Calculations on Nb₄W (I4/m, #87) (-0.75% equibiaxial strain in (001)) with rev-vdW-DF2 yield a mean atomic volume of 17.3 Å³ per atom.